r²SCAN gives TiMnRhGe (F-43m) a CV,m at 50 K of 12.8 J/(mol K), a CV,m at 100 K of 48.0 J/(mol K), a CV,m at 200 K of 80.8 J/(mol K), a CV,m at 298 K of 90.4 J/(mol K), a CV,m at 600 K of 97.2 J/(mol K) and a CV,m at 1000 K of 98.8 J/(mol K).
PBEsol+DMFT gives AlCuRh2 (Fm-3m, No. 225) an electronic specific-heat coefficient γ of 8.852 mJ/(mol K²).
r²SCAN predicts that SnCuMg (F-43m, No. 216) has a S_vib at 50 K of 9.9 J/(mol K), a S_vib at 100 K of 34.5 J/(mol K), a S_vib at 200 K of 75.6 J/(mol K), a S_vib at 298 K of 103.2 J/(mol K), a S_vib at 600 K of 153.9 J/(mol K) and a S_vib at 1000 K of 191.7 J/(mol K).
PBEsol+DMFT predicts that the (110) face of NiMgN (P4/mmm, No. 123) (6.6 Å thick film) has an electronic specific-heat coefficient γ of 8.310 mJ/(mol K²).
r²SCAN gives Sn2Zn3Au2 (P6_3/mmc, No. 194) a hull distance of 60 meV per atom, a cohesive energy (E_coh) of 2.63 eV/atom, an electronic density of states at the Fermi level N(EF) of 0.35 per eV per atom, an unrenormalised electronic heat capacity coefficient of 5.81 mJ/(mol K²), a mass density of 9.93 g/cm^3 and a SOC-corrected formation energy of -0.106 eV/atom.
r2SCAN+DMFT at 600 K with a fixed double counting gives Rh3Co2 (P-3m1, No. 164) (double counting: fixed, bands: r2scan, kelvin: 600) a proportion of states on the magnetic ions at the poorer edge of the DMFT band gap, defined as 0 if the gap is absent or set by a broad band of 0.00 % and an electronic heat capacity coefficient by DMFT of 41.5 mJ/(mol K²).
r2SCAN, harmonic, at constant volume predicts that Mg23Tb6 (Fm-3m, No. 225) has a constant-volume heat capacity at 298 K (r2SCAN, harmonic approximation) of 679 J/(mol K).
a learned potential, harmonic, at constant volume, without any electrons' part, on a structure that the potential relaxed and DFT didn't gives Ga2Nb3Ti3 (R32, No. 155) a harmonic heat capacity at 298 K by a learned potential of 188.8 J/(mol K).
r²SCAN gives InRh3La2As4 (P-4m2, No. 115) a hull distance of 135 meV per atom, a cohesive energy (E_coh) of 4.73 eV/atom, an electronic density of states at the Fermi level N(EF) of 0.37 per eV per atom, an unrenormalised electronic heat capacity coefficient of 8.8 mJ/(mol K²) and a mass density of 8.36 g/cm^3.
r²SCAN predicts that RuLa3 (Pnma, No. 62) has a CV,m at 50 K of 67.6 J/(mol K), a CV,m at 100 K of 89.6 J/(mol K), a CV,m at 200 K of 96.8 J/(mol K), a CV,m at 298 K of 98.4 J/(mol K), a CV,m at 600 K of 99.6 J/(mol K) and a CV,m at 1000 K of 99.6 J/(mol K).
r²SCAN predicts that Zr3HfMg2N6 (C2/m, No. 12) has a hull distance of 46 meV per atom, a cohesive energy (E_coh) of 6.36 eV/atom, an electronic density of states at the Fermi level N(EF) of 0.23 per eV per atom, an unrenormalised electronic heat capacity coefficient of 6.4 mJ/(mol K²), a mass density of 7.03 g/cm^3 and a SOC-corrected formation energy of -1.722 eV/atom.
r²SCAN gives SnIn2Y5 (I4/mcm, No. 140) a hull distance of 38 meV per atom, a cohesive energy (E_coh) of 4.20 eV/atom, an electronic density of states at the Fermi level N(EF) of 0.77 per eV per atom, an unrenormalised electronic heat capacity coefficient of 14.48 mJ/(mol K²), a mass density of 5.70 g/cm^3 and a SOC-corrected formation energy of -0.625 eV/atom.
r²SCAN gives Cu3IrMg2 (R-3m, No. 166) a hull distance of 0.0 meV per atom, a cohesive energy (E_coh) of 3.92 eV/atom, an electronic density of states at the Fermi level N(EF) of 0.42 per eV per atom, an unrenormalised electronic heat capacity coefficient of 5.94 mJ/(mol K²), a mass density of 8.26 g/cm^3 and a SOC-corrected formation energy of -0.213 eV/atom.
r2SCAN+U+rVV10 predicts that YbCo(OH)2Cl2 (Pm) has a hull distance of 125 meV per atom, an electronic density of states at the Fermi level N(EF) of 0.85 per eV per atom, an unrenormalised electronic heat capacity coefficient of 16.00 mJ/(mol K²), a mass density of 4.84 g/cm^3 and a SOC-corrected formation energy of -1.694 eV/atom.
r2SCAN+rVV10 gives amorphous ZTO (Sn:Zn = 54:46) (remark: a learned potential made the glass) a vibrational entropy at room temperature of 2.56 k_B per atom and a ZPVE of 64.2 meV per atom.
r²SCAN gives InAu3Y2 (Fmmm, No. 69) a hull distance of 92 meV per atom, a cohesive energy (E_coh) of 4.29 eV/atom, an electronic density of states at the Fermi level N(EF) of 0.49 per eV per atom, an unrenormalised electronic heat capacity coefficient of 6.90 mJ/(mol K²), a mass density of 11.08 g/cm^3 and a SOC-corrected formation energy of -0.828 eV/atom.
r²SCAN predicts that VFe2S4 (P-1, No. 2) has a hull distance of 71 meV per atom, a cohesive energy (E_coh) of 4.42 eV/atom, an electronic density of states at the Fermi level N(EF) of 0.44 per eV per atom, an unrenormalised electronic heat capacity coefficient of 7.28 mJ/(mol K²) and a mass density of 4.16 g/cm^3.
r2SCAN+DMFT at 600 K with a fixed double counting gives V8Mn5Al3 (R3m) (double counting: fixed, bands: r2scan, kelvin: 600) a proportion of states on the magnetic ions at the poorer edge of the DMFT band gap, defined as 0 if the gap is absent or set by a broad band of 0.00 % and an electronic heat capacity coefficient by DMFT of 80 mJ/(mol K²).
r²SCAN gives Ga2Zn2V5 (C2/m, No. 12) a hull distance of 91 meV per atom, a cohesive energy (E_coh) of 3.69 eV/atom, an electronic density of states at the Fermi level N(EF) of 0.62 per eV per atom, an unrenormalised electronic heat capacity coefficient of 13.05 mJ/(mol K²) and a mass density of 6.86 g/cm^3.
PBEsol+DMFT predicts that Ga3CoTi4 (P4/mmm, No. 123) has an electronic specific-heat coefficient γ of 21.440 mJ/(mol K²).
r²SCAN gives TaVRuAl (F-43m) a cohesive energy (E_coh) of 6.19 eV/atom, an electronic density of states at the Fermi level N(EF) of 0.04 per eV per atom, an unrenormalised electronic heat capacity coefficient of 0.36 mJ/(mol K²), a mass density of 9.95 g/cm^3 and a SOC-corrected formation energy of -0.563 eV/atom.
PBEsol+DMFT gives NiSrGe (P4/nmm, No. 129) an electronic specific-heat coefficient γ of 7.008 mJ/(mol K²).
PBEsol+DMFT predicts that AlCo4Ni3 (P4/mmm, No. 123) has an electronic specific-heat coefficient γ of 114.48 mJ/(mol K²).
r2SCAN+U, harmonic gives MoLi4O5 (I4, No. 79) a vibrational zero-point energy at the r2SCAN+U level of 72.9 meV per atom, a S_vib (298 K, r2SCAN+U) of 159 J/(mol K) and a r2SCAN+U lattice heat capacity per unit volume at 298 K in the harmonic approximation of 3.45 MJ/(m³·K).
PBEsol+DMFT predicts that the (110) face of Al2CoFe (Fm-3m, No. 225) (8.0 Å thick film) has an electronic specific-heat coefficient γ of 28.808 mJ/(mol K²).
r²SCAN gives InZnSc2 (P4/mmm, No. 123) a hull distance of 4 meV per atom, a cohesive energy (E_coh) of 3.46 eV/atom, an electronic density of states at the Fermi level N(EF) of 0.72 per eV per atom, an unrenormalised electronic heat capacity coefficient of 6.76 mJ/(mol K²) and a mass density of 5.52 g/cm^3.
r2SCAN+U predicts that α-VO4Te has a S_vib at 50 K of 7.2 J/(mol K), a S_vib at 100 K of 27.6 J/(mol K), a S_vib at 200 K of 73.2 J/(mol K), a S_vib at 298 K of 112.8 J/(mol K), a S_vib at 600 K of 201.6 J/(mol K) and a S_vib at 1000 K of 273.6 J/(mol K).
r²SCAN gives Ru5V3 (Cmmm, No. 65) a hull distance of 71 meV per atom, a cohesive energy (E_coh) of 5.91 eV/atom, an electronic density of states at the Fermi level N(EF) of 0.64 per eV per atom, an unrenormalised electronic heat capacity coefficient of 12.08 mJ/(mol K²) and a mass density of 10.15 g/cm^3.
r²SCAN gives Ni4Sc3Ge4 (Immm, No. 71) a hull distance of 0.0 meV per atom, a cohesive energy (E_coh) of 4.97 eV/atom, an electronic density of states at the Fermi level N(EF) of 0.46 per eV per atom, an unrenormalised electronic heat capacity coefficient of 12.0 mJ/(mol K²) and a mass density of 6.68 g/cm^3.
r2SCAN+U gives MoCa2F8 (C2/m, No. 12) a CV,m at 50 K of 35 J/(mol K), a CV,m at 100 K of 101 J/(mol K), a CV,m at 200 K of 191 J/(mol K), a CV,m at 298 K of 230 J/(mol K), a CV,m at 600 K of 262 J/(mol K) and a CV,m at 1000 K of 270 J/(mol K).
r²SCAN gives LiSiBO4 (I-4, No. 82) a CV,m at 50 K of 5.6 J/(mol K), a CV,m at 100 K of 25.2 J/(mol K), a CV,m at 200 K of 67.2 J/(mol K), a CV,m at 298 K of 98.0 J/(mol K), a CV,m at 600 K of 144.9 J/(mol K) and a CV,m at 1000 K of 162.4 J/(mol K).
r²SCAN predicts that Mo7V3 (C2/m, No. 12) has a hull distance of 7 meV per atom, a cohesive energy (E_coh) of 5.46 eV/atom, an electronic density of states at the Fermi level N(EF) of 0.47 per eV per atom, an unrenormalised electronic heat capacity coefficient of 11.0 mJ/(mol K²) and a mass density of 9.21 g/cm^3.